At the r2SCAN meta-GGA level, hexagonal Ni$_2$In shows a density of 9.45 g/cm³, an energy above competing phases of 143 meV/atom, a cohesive energy of 3.89 eV/atom and a states at Fermi level of 0.49 per eV per atom.
According to r2SCAN+rVV10, Ti3SbTe3 (P63/m) has a field gradient Vzz (Ti) of -1.57 ×10²¹ V/m², a field gradient's asymmetry (Ti) of 0.78, a quadrupole coupling size (Ti) of 9.35 MHz, a highest NQR line (Ti) of 1.87 MHz, a field gradient Vzz (Sb) of 2.87 ×10²¹ V/m² and a field gradient's asymmetry (Sb) of 0.27.
At the r2SCAN meta-GGA level, Pd$_4$AuZn$_3$ (P4/mmm) shows an electrons per atom (filled shells, Pd 4d) of 9.5, a band centre from the Fermi level (filled shells, Pd 4d) of -2.83 eV, an electrons per atom (filled shells, Au 5d) of 9.8, a band centre from the Fermi level (filled shells, Au 5d) of -4.32 eV, an electrons per atom (filled shells, Zn 3d) of 10 and a band centre from the Fermi level (filled shells, Zn 3d) of -7.22 eV.
According to EAM (force field), Fe5Co4Pd (P4/m) has an elastic constant C44 of 121.3 GPa, a Poisson's ratio (Hill average) of 0.340, a longitudinal speed of sound in a polycrystal of 5.577 km/s, a transverse speed of sound in a polycrystal of 2.746 km/s and an elastic Debye temperature of 404.5 K.
At the DD-r2SCANH with spin-orbit coupling level, GeSi$_2$O$_6$ (C2) shows an excess of the least direct gap over the band gap by DD-r2SCANH of 0.18 eV.
At the r2SCAN meta-GGA level, the (211) surface of ThAgSn2 (P4/mmm) shows a work function of 3.6 eV.
At the r2SCAN+rVV10 level, trichlorosulfonium tetrachloroaluminate (AlSCl$_7$) (Pc) shows a volume of 27 Å³/atom.
According to r2SCAN meta-GGA, Ba$_4$Ir$_2$O$_9$ (P$\bar{3}$m1) has a mean on site force constant (Ba) of 91 N/m, a mean on site force constant (Ir) of 630 N/m and a mean on site force constant (O) of 160 N/m.
At the r2SCAN+rVV10 level, ZnRu(NH3)4(NO)(OH)Cl4 (Cmc21) shows a hole mass (along a) of 37 m_e and a hole mass (along c) of 39 m_e.
According to r2SCAN meta-GGA, TaNb4Mo5 (P4/mmm) has a mean Bader basin volume (Ta) of 15.6 Å³, a mean Bader basin volume (Nb) of 15.0 Å³ and a mean Bader basin volume (Mo) of 18.2 Å³.
According to r2SCAN meta-GGA, YIr$_4$Ge$_6$ (I$\bar{4}$2m) has an absorption of a small sphere in water (400 to 700 nm) of 7.6 μm²/μm³ and an absorption of a small sphere in water (700 to 1350 nm) of 4.9 μm²/μm³.
At the r2SCAN with HSE06 band edges level, V$_\text{O}$ in alumotantite (aluminum tantalate) (site 8d at 0.23 0.19 0.08) (remark: further charges may be stable) shows a transition level above valence band (+2/+1) of 3.77 eV, a transition level below conduction band (+2/+1) of 1.18 eV, a transition level above valence band (+1/0) of 4.11 eV and a transition level below conduction band (+1/0) of 0.84 eV.
At the r2SCAN+rVV10 with HSE06 band edges level, a cubic AlSb(110)/tetragonal MgF$_2$(110) junction shows a valence offset (film less substrate) of 6.85 eV and a conduction offset (film less substrate) of -1.23 eV.
At the r2SCAN meta-GGA level, TiVC$_2$ (P6$_3$/mmc) shows a wavelength (dip in reflectance) of 420 nm and a reflectance (dip in reflectance) of 43 %.
At the HSE06 hybrid DFT level, V$_\text{O}$ in PZT 80/20 (Pb$_5$Zr$_4$TiO$_{15}$) (Cm) (site 4b at 0.16 0.24 0.12) (remark: further charges may be stable) shows a transition level above valence band (+2/0) of 3.01 eV and a transition level below conduction band (+2/0) of 0.99 eV.
According to BEEF-vdW, Sr$_2$BiH$_2$ (I4/mmm) has a theoretical band gap of 0.0 eV.
At the r2SCAN+rVV10 level, Ag2HgCl4 (Fd-3m) shows a magnetic moment of 0.0 μB/atom.
At the r2SCAN+rVV10 level, SrSnBi (Cm) shows an interband ε2 (0.5 eV) of 64, an interband ε2 (0.75 eV) of 57, an interband ε2 (1 eV) of 32, an interband ε2 (1.25 eV) of 21, an interband ε2 (1.5 eV) of 20 and an interband ε2 (2 eV) of 18.
According to r2SCAN+rVV10, Ga$_6$SnTe$_{10}$ (C2) has an electrons per atom (filled shells, Ga 4s) of 1.2, a band centre from the valence band top (filled shells, Ga 4s) of -7.12 eV, an electrons per atom (filled shells, Ga 4p) of 1.9, an electrons per atom (filled shells, Sn 5s) of 1.9, a band centre from the valence band top (filled shells, Sn 5s) of -5.78 eV and an electrons per atom (filled shells, Sn 5p) of 1.8.
According to r2SCAN+U, Y2AlVO6 (P21/c) has a hole mass (at 7° from a) of 5.2 m_e, a hole mass (at 7° from the normal to the ab plane) of 8.7 m_e and a hole mass (along b) of 46 m_e.
According to r2SCAN meta-GGA, La6Zn5Sn (Cmmm) has an interband ε2 (0.5 eV) of 53, an interband ε2 (0.75 eV) of 27, an interband ε2 (1 eV) of 35, an interband ε2 (1.25 eV) of 36, an interband ε2 (1.5 eV) of 30 and an interband ε2 (2 eV) of 22.
At the HSE06 with spin-orbit coupling where it matters, at 300 K level, LiGa$_2$AsS$_2$ (I$\bar{4}$m2) shows a density-of-states mass of the holes in HSE06 of 0.74 mₑ.
At the r2SCAN meta-GGA level, the 193Ir nuclear gamma resonance (NGR) spectrum of NiIr$_8$ (I4/mmm) shows a mean isomer shift against Ir metal of 0.18 mm/s.
At the r2SCAN+rVV10 with HSE06 band edges level, Ce$_\text{In}$ in ZnInGeAs$_3$ (Cm) (in the growth that favours it most) shows a formation energy with Fermi level at valence band top (charge +1) of 2.52 eV, a formation energy with Fermi level at valence band top (charge 0) of 2.46 eV and a formation energy with Fermi level at valence band top (charge -1) of 3.60 eV.
At the r2SCAN+rVV10 level, LiSnS$_2$ (R$\bar{3}$m) shows a shear modulus of 34 GPa and a Young's modulus of 84 GPa.
According to r2SCAN meta-GGA, SmCd2 (P6/mmm) has a field gradient Vzz (Cd) of 13.5 ×10²¹ V/m² and a field gradient's asymmetry (Cd) of 0.00.
At the r2SCAN+rVV10 level, NaCaBr$_3$ (R$\bar{3}$) shows a density of 3.30 g/cm³, an energy above competing phases of 6 meV/atom and a cohesive energy of 3.65 eV/atom.
At the r2SCANh level, In$_2$SiSe (I$\bar{4}$2d) shows a volume of 29 Å³/atom.
According to r2SCAN meta-GGA, a (110) slab of Cu$_2$GaSe$_2$S (Cc) (Se termination above Cu) has a work function of 5.8 eV.
At the r2SCAN meta-GGA level, Mn$_5$Ga (C2/m) shows a formation energy of -0.1 eV/atom.
At the r2SCAN meta-GGA level, the (010) surface of Al2SnO5 (Cmcm) shows a surface energy of 1.4 J/m2.
At the r2SCAN meta-GGA level, ScTi$_2$Ta (P4/mmm) shows a theoretical band gap of 0.0 eV.